{"compound": "Ag1 Co1 Cu5", "space_group": "R3m", "method": "EAM (force field)", "G_VRH [GPa]": 30.01, "isotropic Young's modulus in the Voigt–Reuss–Hill (VRH) scheme [GPa]": 83.19, "elastic constant C11 [GPa]": 169.2, "elastic constant C12 [GPa]": 96.39, "elastic constant C13 [GPa]": 85.44, "elastic constant C33 [GPa]": 228.8}
{"compound": "ZrI2Br", "space_group": "Ama2", "method": "HSE06", "computed minimum direct band gap [eV]": 0.84}
{"compound": "lacunar spinel GeV4S8", "method": "r2SCAN", "E_f [eV per atom]": -1.0}
{"compound": "Ni14 Ti1 Zn1", "space_group": "P4/mmm", "method": "r2SCAN+SOC", "μ₀M_spin [T]": 0.52}